{"compound": "AgBiSe₂ (silver bismuth selenide)", "space_group": "Fd3̄m", "measured": "AgBiSe2 (P-3m1): formation enthalpy = -94.1 kJ/mol (298 K, EMF)", "method": "r²SCAN+rVV10", "enthalpy of formation [eV atom⁻¹]": -0.33}
{"compound": "Sr₃Fe₂O₈ (strontium iron oxide)", "space_group": "C2/m", "method": "DFT (r2SCAN)", "enthalpy of formation [eV atom⁻¹]": -2.19}
{"compound": "hexagonal SrNiO₃", "method": "DFT (r2SCAN)", "enthalpy of formation [eV atom⁻¹]": -1.94}
{"compound": "intermetallic Y₂Ru", "space_group": "I4/mmm", "method": "r²SCAN+rVV10", "enthalpy of formation [eV atom⁻¹]": -0.31}